DFT results

## Li₂BaCaP₂ [No. 164]
PET-MAD-S 1.6+D3(BJ) (machine-learned potential) results
volume of the unit cell: 129.3 Å³
number of atoms in the cell: 6

## AcCrOTe₂ [No. 12]
r2SCAN results
unit cell volume: 476.0 Å³
number of atoms in the cell: 20

## BeZn₅S₄Te₂ [No. 146]
PBEsol results
unit cell volume (hexagonal axes): 753.0 Å³
number of formula units Z: 3

## YInAl₂O₆ [No. 146]
SevenNet-l3i5+D3(BJ) (machine-learned potential) results
conventional cell volume (hexagonal axes, 30 atoms): 331.2 Å³
volume per atom: 11.04 Å³

## TeS [No. 152]
PBE results
cell volume (Z = 3): 184.6 Å³

## NaLiUO₄ [No. 62]
r2SCAN results
volume of the unit cell (28 atoms): 357.3 Å³

## AuZnAl₄ [No. 141]
r2SCAN results
volume of the unit cell (24 atoms): 422.2 Å³

## CuGaCrO₄ [No. 20]
r2SCAN+U results
cell volume V (56 atoms): 571.8 Å³

## Ba₃SrO₄ [No. 38]
MACE-MPA-0 (machine-learned potential) results
unit cell volume: 437.2 Å³
number of formula units Z: 2

## ScInO3 [R3c]
r2SCAN results
cell volume (hexagonal axes): 366.9 Å³
number of atoms in the cell: 30

## Sr₃NiSb₂O₉ [No. 164]
MACE-MPA-0 (machine-learned potential) results
cell volume V: 198.0 Å³
number of atoms in the cell: 15

## Te₂AsPI₂ [No. 6]
PET-OMat-S+D3(BJ) (machine-learned potential) results
unit cell volume (6 atoms): 183.3 Å³

## GeSi₃ [No. 160]
GFN1-xTB (tight binding) results
conventional cell volume (hexagonal axes): 270.4 Å³
number of formula units Z: 3
volume per atom: 22.53 Å³

## TaNbN₂ [No. 187]
vdW-DF-cx results
unit cell volume: 42.30 Å³
number of formula units Z: 1

## Sr3GaAs3 [Cmce]
r2SCAN+rVV10 results
unit cell volume (Z = 8): 1589 Å³
volume per atom: 28.37 Å³

## CaIrSiN [No. 129]
r2SCAN results
unit cell volume (Z = 2): 126.9 Å³